Computed values

| formula | symmetry | theory | spectral reflectance R(λ) at 450 nm [%] | spectral reflectance R(λ) at 550 nm [%] | spectral reflectance R(λ) at 633 nm [%] | spectral reflectance R(λ) at 650 nm [%] |
|---|---|---|---|---|---|---|
| Y2In3Ga3 | Pmmm | r²SCAN | 68 | 71 | 70 | 70 |